Compound, Symmetry, System, Functional, Remark, Result
Li4SeO5, C2/c, interstitial Li, r2SCAN with HSE06 band edges, further charges may be stable, emission bandwidth at 300 K for hole capture by a center of charge 0 0.91 eV
scheelite-type SrCrO4, -, N-on-O substitution, r2SCAN with HSE06 band edges, further charges may be stable, emission bandwidth at 300 K for hole capture by a center of charge -1 0.61 eV